Task: estimate the DFT-PBE result for lead fluoride (PbF2) (space group P-62c, No. 190).
Answer: total magnetic moment 0.00 μB per formula unit

Task: estimate the DFT-r2SCAN result for lithium copper ruthenium oxide (LiCu3Ru2O6) (space group C2/m, No. 12).
Answer: total magnetic moment 0.00 μB per formula unit